DFT results

* VCo2Pt6 [Fmmm]: r²SCAN free-carrier plasma frequency 5.22 eV, root-mean-square Fermi velocity 5.05 ×10⁵ m/s, ρ0 × λ 10.6 ×10⁻¹⁶ Ω m², min. plasma freq. 3.75 eV, maximum plasma frequency 5.83 eV, ρ × λ (best axis) 8.57 ×10⁻¹⁶ Ω m²